Calculated properties

Formula & Symmetry & Theory & Specific heat (300 K) [J/(g K)] & Electronic heat capacity [J/(mol K)] \\
\hline
TaW3 & Fm-3m & r2SCAN meta-GGA & 0.132 & 1.2 \\
La$_{3}$Pt$_{4}$Zn$_{4}$ & Immm, no. 71 & r2SCAN meta-GGA & 0.190 & 3 \\
CaZn & Cmcm, no. 63 & r2SCAN meta-GGA & 0.480 & 1.0 \\
Y$_{2}$Al$_{3}$Si$_{2}$ & C2/m, no. 12 & r2SCAN meta-GGA & 0.514 & 1.4 \\
1T-rhodium ditelluride (RhTe2) & - & r2SCAN+rVV10 & 0.208 & 1.2 \\
TiTa$_{3}$C$_{4}$ & Pm$\bar{3}$m, no. 221 & r2SCAN meta-GGA & 0.234 & 1.6 \\
dinickel phosphide (Ni2P) & P$\bar{6}$2m, no. 189 & r2SCAN meta-GGA & 0.479 & 1.2 \\
Sr$_{2}$Ti$_{2}$As$_{2}$OF$_{2}$ & I4/mmm, no. 139 & r2SCAN meta-GGA & 0.434 & 0.9 \\